DFT results

At the r2SCAN+D3(BJ) level, Br3 Cu1 (C2/m, #12) shows a unit cell volume (Z = 4) of 395.5 Å³. According to HSE, Al1 Bi1 O6 Sr2 (R-3, #148) has a cell volume V (hexagonal axes, Z = 3) of 372.6 Å³. At the SOGGA11 level, C1 Si2 (I4_1/amd, #141) shows a cell volume V (12 atoms) of 154.3 Å³. At the rVV10 level, S3 Se1 Sn1 Ti1 (Pm, #6) shows a cell volume V (6 atoms) of 136.0 Å³.